CrTiTe4 in No. 10; r²SCAN+rVV10 (remark: metallic, and in good metals electrons carry most of the heat); bulk modulus divided by modulus of rigidity: 2.48; longitudinal sound velocity vL: 2.77 km/s; S-wave velocity VS: 1.42 km/s; vm: 1.59 km/s; Debye temperature: 157 K; lower limit of lattice thermal conductivity: 0.34 W/(m·K)